First-principles data

compound, space group, system, theory, result
triclinic C10H8N14Zn, P-1, -, r2SCAN+rVV10, "electrons per atom (filled shells, H 1s) 0.7; band centre from the valence band top (filled shells, H 1s) -6.49 eV"
monoclinic Al2S2ClBr, Cm, -, rVV10, lowest optical phonon at the zone centre (negative if imaginary) 52.47 cm⁻¹
orthorhombic MnCoB, Pnma, (103) surface, DFT (r2SCAN), surface energy 2.60 J/m²
hexagonal Lu5NiPb3, P63/mcm, -, DFT (r2SCAN), bulk modulus 66 GPa